First-principles data

r2SCAN predicts that Pt3PbSn5 (space group P4/nmm) has a unit cell volume of 417.1 Å³, a number of atoms in the cell of 18 and a volume per atom of 23.17 Å³.
optB86b-vdW predicts that half-Heusler TiPtGe (space group F-43m) has a cell volume V (12 atoms) of 212.3 Å³ and a volume per atom of 17.70 Å³.
LDA gives IrKSe2 (space group P-3m1) a cell volume V (Z = 1) of 88.77 Å³.
r2SCAN gives Al3Cu2Fe3 (space group Immm) (remark: doubtful: it relaxed to a cell whose proportions differ from the given one's by over 8%) a conventional cell volume (Z = 2) of 199.8 Å³.
HSE12s predicts that AuScSn (space group P-62m) has a volume of the conventional unit cell of 189.9 Å³ and a number of atoms in the cell of 9.
PBEsol gives Ge4MoW (space group P4/mmm) a cell volume V of 89.24 Å³, a number of formula units Z of 1 and a volume per atom of 14.87 Å³.
r2SCAN gives CsCl-type cobalt monosilicide a volume of the conventional unit cell (2 atoms) of 21.08 Å³.
r2SCAN predicts that NbP2Ta (space group P-6m2) has a conventional cell volume of 190.7 Å³, a number of formula units Z of 3 and a volume per atom of 15.89 Å³.
PBEsol gives GeSnTe2 (space group C2) a unit cell volume of 686.9 Å³ and a number of formula units Z of 6.
r2SCAN gives Ca12Cu5Mg (space group Immm) a unit cell volume (36 atoms) of 1089 Å³.
PBEsol gives As2N2Nb3Ta (space group Cm) a volume of the conventional unit cell of 221.6 Å³ and a number of formula units Z of 2.
WC predicts that GeO8TiZr2 (space group I-4) has a cell volume (24 atoms) of 254.1 Å³.
r2SCAN gives Co2N2Zn (space group P-3m1) a cell volume V of 46.10 Å³, a number of formula units Z of 1 and a volume per atom of 9.220 Å³.
r2SCAN gives aluminum niobate (space group P-4m2) a conventional cell volume (Z = 1) of 58.91 Å³.
r²SCAN+rVV10 gives Ge4Mn2Sc (space group I4/mmm) a unit-cell volume (Z = 2) of 227.5 Å³.
r²SCAN+U predicts that CaLa2Na2O13V3 (space group P21/m) has a unit cell volume of 611.5 Å³ and a number of atoms in the cell of 42.